DFT results

tetragonal Ca2FeO3Cl [P4/nmm, No. 129] by r2SCAN => cell volume (14 atoms) 201.7 Å³
orthorhombic B4Se4Cl3F [Amm2, No. 38] by LDA => cell volume 527.0 Å³, number of formula units Z 2
wurtzite cadmium sulfide [P6_3mc, No. 186] by PBEsol => cell volume 99.27 Å³, number of formula units Z 2, volume per atom 24.82 Å³
monoclinic NbW2S4Te2 [Cm, No. 8] by r²SCAN+rVV10 => cell volume (18 atoms) 378.0 Å³
orthorhombic Ca3Ag6SnSi5 [Fmm2, No. 42] by HSE06 => cell volume (60 atoms) 1209 Å³
orthorhombic La2Rh3Sn5 [Cmc2_1, No. 36] by r2SCAN => cell volume (40 atoms) 891.6 Å³, volume per atom 22.29 Å³
rhombohedral NaTlO2 [R-3m, No. 166] by PBEsol => cell volume (hexagonal axes) 161.9 Å³, number of atoms in the cell 12
theta-alumina by PBEsol => cell volume (20 atoms) 188.6 Å³
rhombohedral LaNiO3 [R-3c, No. 167] by MACE-MPA-0 (machine-learned potential) => cell volume (hexagonal axes, 30 atoms) 356.3 Å³
tetragonal Ba2Cu2MnO2Se2 [I4/mmm, No. 139] by PBEsol => cell volume (18 atoms) 321.9 Å³
rhombohedral LaYO2 [R-3m, No. 166] by MACE-MPA-0 (machine-learned potential) => cell volume (hexagonal axes, 12 atoms) 254.5 Å³
Zn2STe [P3m1] by Stillinger-Weber (force field) => cell volume 97.13 Å³, number of formula units Z 1